Calculations on O-site F (F(O)) in K3B6O10Br in R3m, No. 160 (Wyck. 9b, frac. coords. 0.22 0.78 0.49) with r2SCAN with HSE06 band edges yield a trap level E_t − E_v (+1/-1) of 4.46 eV and a trap depth E_c − E_t (+1/-1) of 2.19 eV.
Calculations on a H interstitial defect (H(i)) in Ba2Si3O8 in P21, No. 4 with r2SCAN with HSE06 band edges yield a trap level E_t − E_v (+1/-1) of 4.19 eV and a trap depth E_c − E_t (+1/-1) of 2.09 eV.
With r2SCAN+rVV10 with HSE06 band edges, we obtain for Tb on the Ag site in AgIn5Se8 in P-42m (remark: further charges may be stable; 4f levels left out) a trap level E_t − E_v (+2/+1) of 1.12 eV, a trap depth E_c − E_t (+2/+1) of 0.06 eV, a trap level E_t − E_v (+1/0) of 1.17 eV and a donor ionization energy (+1/0) of 0.02 eV.
Calculations on Ti-site Ga (Ga(Ti)) in LiTiF5 (lithium titanium fluoride) in C2/c, No. 15 with HSE (remark: further charges may be stable) yield a trap level E_t − E_v (+1/0) of 1.35 eV, a donor ionization energy (+1/0) of 5.02 eV, an acceptor ionization energy (0/-1) of 1.70 eV and a trap depth E_c − E_t (0/-1) of 4.67 eV.